DFT results

1. Al1 Mo1 Rh2 (110) [P4/mmm], 4.0 Å film: vdW-DF-cx work function 4.84 eV
2. Zr5CuSn3 [P63/mcm], (10-11) surface, ending in half a plane of Zr2Cu over Sn, Zr, ZrSn, Zr, Sn, Zr2Cu and Sn: r²SCAN work function 3.74 eV
3. Co1 Fe2 (103) [I4/mmm]: r²SCAN work function 4.91 eV
4. Au2 Ca1 Mg1, (10-10) thin film, about 9 Å thick (on the ordered crystal's own axes), with Cu for the outermost Au: r²SCAN work function 3.11 eV
5. Ba1 Ga2 Pt1 (11-20) [R-3m], 6.4 Å film: HISS+SOC work function 3.40 eV
6. Cu1 La1 Pd1 Sn2 (010) [P21/m], 8.9 Å film: r²SCAN work function 4.08 eV
7. Ir1 Mg1 Pd1 Sn1 (110) [F-43m], Ir1 Mg1 Pd1 Sn1 termination above Ir1 Mg1 Pd1 Sn1: r²SCAN work function 4.37 eV
8. LaPd6Ga4 [P-6m2], (20-21) surface, ending in PdGa over Pd: r²SCAN work function 4.26 eV
9. Si1 Y3 (010) [Pnma], 4.5 Å film: r2SCAN+SOC work function 2.88 eV
10. Al1 Ca2 Ga1 Ir2 (001) [C2/c], 8.3 Å film: PBEsol work function 3.60 eV
11. B4 Mo1 Nb1 Ta2 (102) [Amm2], Mo termination above 2 B: r²SCAN work function 4.55 eV
12. Pr5 Tl3 (100) [I4/mcm], Pr termination above Tl: r²SCAN work function 3.29 eV
13. Au2 Mg1 Sc1 Zn2 (10-11) [P-3m1], Sc termination above Zn: r²SCAN work function 3.51 eV
14. Mg3YCu3, (0001) film, about 9 Å thick (on the ordered crystal's own axes), with Li for the outermost Mg: HSE06 work function 3.26 eV
15. Au1 Ru2 Y3 (110) [P4/mmm], 7.2 Å film: HSE06 work function 3.64 eV